Compound; Space group; Theory; Result
SnZn2Rh4Ni; No. 123; r²SCAN; DOS at EF with SOC 0.25 per eV per atom
La3Rh2Au2Ge4; Immm; r²SCAN; DOS at EF with SOC 0.54 per eV per atom
ScCuAu; I4mm; r²SCAN; DOS at EF with SOC 0.34 per eV per atom
Co3HfP2; No. 12; r²SCAN; "DOS at EF with SOC 0.33 per eV per atom; cohesion energy calculated with SO coupling 5.24 eV per atom"
PtSrAsO6; No. 149; r²SCAN; DOS at EF with SOC 0.36 per eV per atom
Ta8CN7; Fm-3m; r²SCAN; "DOS at EF with SOC 0.39 per eV per atom; cohesion energy calculated with SO coupling 7.27 eV per atom"
InPt2Mg8; No. 12; r²SCAN; DOS at EF with SOC 0.32 per eV per atom
SnRh5Mg2Si2; No. 127; r²SCAN; DOS at EF with SOC 0.23 per eV per atom